We ran r2SCAN on Ag₄Sn (space group I4/m) and found that its plasma frequency is 6.39 eV, its vF,rms is 10.3 ×10⁵ m/s, its λ × ρ0 is 13.7 ×10⁻¹⁶ Ω m², its smallest intraband plasma frequency is 6.38 eV, its ħω_p (max) is 6.39 eV and its ρ0λ along the best axis is 13.3 ×10⁻¹⁶ Ω m².

When Y₂ScTe₂ (space group P4/mbm) is calculated with r²SCAN+rVV10, the plasma frequency is 1.51 eV, the vF,rms is 2.04 ×10⁵ m/s, the λ × ρ0 is 47.9 ×10⁻¹⁶ Ω m², the smallest intraband plasma frequency is 1.40 eV, the ħω_p (max) is 1.57 eV and the ρ0λ along the best axis is 43.7 ×10⁻¹⁶ Ω m².

We ran r2SCAN on Ti₆Al₂O (space group Fm3̄m) and found that its plasma frequency is 0.64 eV, its vF,rms is 1.79 ×10⁵ m/s and its λ × ρ0 is 245 ×10⁻¹⁶ Ω m².

When ScZr₅ (space group P6̄2m) is calculated with r2SCAN, the plasma frequency is 3.10 eV, the vF,rms is 3.66 ×10⁵ m/s, the λ × ρ0 is 20.6 ×10⁻¹⁶ Ω m², the smallest intraband plasma frequency is 2.78 eV, the ħω_p (max) is 3.25 eV and the ρ0λ along the best axis is 20.0 ×10⁻¹⁶ Ω m².